DFT results

According to r2SCAN+rVV10 and r2SCAN, Cd4Te3Se in R3m has an electron Fröhlich coupling constant of 0.313, an electron polaron binding energy of 6.8 meV, a polaron mass for electrons of 0.099 m_0, a Frohlich coupling strength for holes of 0.744, a polaron binding energy for holes of 16 meV and a polaron effective mass mp* (holes) of 0.58 m_0.
At the DFT-r2SCAN level, YSc3(BO3)4 in P-1 shows an electron Fröhlich coupling constant of 4.03, an electron polaron binding energy of 315 meV, a polaron mass for electrons of 4.6 m_0 and an average LO phonon energy of 74 meV.
At the r2SCAN+rVV10 and r2SCAN level, SrY2Se4 in Pnma shows an electron Fröhlich coupling constant of 1.72, an electron polaron binding energy of 45 meV, a polaron mass for electrons of 0.73 m_0, a Frohlich coupling strength for holes of 2.16, a polaron binding energy for holes of 59 meV and an average LO phonon energy of 26 meV.
At the DFT-r2SCAN level, wurtsalt ZnZrN₂ in P3m1, #156 shows an electron Fröhlich coupling constant of 2.06, an electron polaron binding energy of 156 meV, a Frohlich coupling strength for holes of 1.05, a polaron binding energy for holes of 79 meV and a polaron effective mass mp* (holes) of 0.78 m_0.
At the DFT-r2SCAN level, tetragonal Ca₂Ga₂SiO₆(OH)₂ in I-42m, #121 shows an electron Fröhlich coupling constant of 2.14, an electron polaron binding energy of 148 meV, a polaron mass for electrons of 0.70 m_0 and an average LO phonon energy of 67 meV.
At the r2SCAN+rVV10 and r2SCAN level, tetragonal calcium tin selenide (Ca₃SnSe₄) in P4/mmm, #123 shows an electron Fröhlich coupling constant of 0.968, an electron polaron binding energy of 18 meV, a polaron mass for electrons of 0.15 m_0, a Frohlich coupling strength for holes of 0.894, a polaron binding energy for holes of 17 meV and a polaron effective mass mp* (holes) of 0.13 m_0.
At the DFT-r2SCAN level, monoclinic calcium scandium niobium oxide (Ca₂ScNbO₆) in P2₁/c, #14 shows an electron Fröhlich coupling constant of 2.59, an electron polaron binding energy of 215 meV and an average LO phonon energy of 80 meV.
At the DFT-r2SCAN level, cubic antiperovskite Ca₃PN shows an electron Fröhlich coupling constant of 1.28, an electron polaron binding energy of 53 meV, a polaron mass for electrons of 0.48 m_0, a Frohlich coupling strength for holes of 1.26, a polaron binding energy for holes of 52 meV and a polaron effective mass mp* (holes) of 0.52 m_0.
According to DFT-r2SCAN, CuGaSeS in Cc has an electron Fröhlich coupling constant of 0.193, an electron polaron binding energy of 6.8 meV, a polaron mass for electrons of 0.13 m_0, a Frohlich coupling strength for holes of 0.397, a polaron binding energy for holes of 14 meV and an average LO phonon energy of 35 meV.
According to DFT-r2SCAN, trigonal scandium indium oxide (Sc₄In₂O₉) in P-3c1, #165 has an electron Fröhlich coupling constant of 1.60, an electron polaron binding energy of 132 meV, a polaron mass for electrons of 0.70 m_0 and an average LO phonon energy of 81 meV.
At the DFT-r2SCAN level, triclinic zinc tin fluoride (ZnSnF₄) in P-1, #2 shows an electron Fröhlich coupling constant of 4.47, an electron polaron binding energy of 185 meV, a polaron mass for electrons of 2.3 m_0, a Frohlich coupling strength for holes of 7.45 and an average LO phonon energy of 39 meV.
According to DFT-r2SCAN, triclinic sodium orthostannate in P-1, #2 has an electron Fröhlich coupling constant of 2.24, an electron polaron binding energy of 116 meV, a polaron mass for electrons of 0.64 m_0 and an average LO phonon energy of 50 meV.
At the DFT-r2SCAN level, tetragonal zinc antimonite in P4₂/mbc, #135 shows an electron Fröhlich coupling constant of 3.67, an electron polaron binding energy of 189 meV and an average LO phonon energy of 50 meV.
According to DFT-r2SCAN, Ca5(BO3)3F in Cm has an electron Fröhlich coupling constant of 3.48, an electron polaron binding energy of 194 meV, a polaron mass for electrons of 1.3 m_0, a Frohlich coupling strength for holes of 8.86 and an average LO phonon energy of 53 meV.
At the r2SCAN+rVV10 and r2SCAN level, orthorhombic potassium sodium indium arsenide (K₂NaInAs₂) in Ibam, #72 shows an electron Fröhlich coupling constant of 0.655, an electron polaron binding energy of 14 meV, a polaron mass for electrons of 0.17 m_0 and an average LO phonon energy of 21 meV.
At the DFT-r2SCAN level, monoclinic LiScGe₂O₆ in P2₁/c, #14 shows an electron Fröhlich coupling constant of 2.06, an electron polaron binding energy of 154 meV, a polaron mass for electrons of 0.79 m_0 and an average LO phonon energy of 73 meV.
At the DFT-r2SCAN level, monoclinic barium gallium oxide (BaGa₄O₇) in C2/c, #15 shows an electron Fröhlich coupling constant of 2.25, an electron polaron binding energy of 113 meV, a polaron mass for electrons of 0.58 m_0, a Frohlich coupling strength for holes of 8.78 and an average LO phonon energy of 49 meV.
At the DFT-r2SCAN level, Cu2ZnSnS4 in Pmn21 shows an electron Fröhlich coupling constant of 0.165, an electron polaron binding energy of 5.9 meV, a polaron mass for electrons of 0.13 m_0, a Frohlich coupling strength for holes of 0.401, a polaron binding energy for holes of 15 meV and an average LO phonon energy of 36 meV.
According to r2SCAN+rVV10 and r2SCAN, SrGa2Se4 in Cccm has an electron Fröhlich coupling constant of 0.982, an electron polaron binding energy of 25 meV, a polaron mass for electrons of 0.42 m_0 and an average LO phonon energy of 25 meV.
At the DFT-r2SCAN level, monoclinic Rb₂(H₃PO₄)(SeO₄) in Pc, #7 shows an electron Fröhlich coupling constant of 4.17, an electron polaron binding energy of 209 meV, a polaron mass for electrons of 1.8 m_0, a Frohlich coupling strength for holes of 14.8 and an average LO phonon energy of 47 meV.
At the r2SCAN+U level, monoclinic NiP₂O₇ in P2₁, #4 shows an electron Fröhlich coupling constant of 0.702, an electron polaron binding energy of 68 meV, a polaron mass for electrons of 1.1 m_0 and an average LO phonon energy of 96 meV.
According to DFT-r2SCAN, cubic lithium aluminum nitride in Ia-3, #206 has an electron Fröhlich coupling constant of 0.991, an electron polaron binding energy of 93 meV, a polaron mass for electrons of 0.49 m_0 and an average LO phonon energy of 93 meV.
At the r2SCAN+rVV10 and r2SCAN level, orthorhombic cadmium beryllium telluride (CdBeTe₂) in Pmn2₁, #31 shows an electron Fröhlich coupling constant of 0.547, an electron polaron binding energy of 15 meV, a polaron mass for electrons of 0.42 m_0, a Frohlich coupling strength for holes of 0.738, a polaron binding energy for holes of 20 meV and an average LO phonon energy of 27 meV.
At the DFT-r2SCAN level, orthorhombic barium tin oxide (BaSn₂O₃) in Cmcm, #63 shows an electron Fröhlich coupling constant of 1.22, an electron polaron binding energy of 47 meV, a polaron mass for electrons of 0.32 m_0, a Frohlich coupling strength for holes of 1.35, a polaron binding energy for holes of 51 meV and a polaron effective mass mp* (holes) of 0.45 m_0.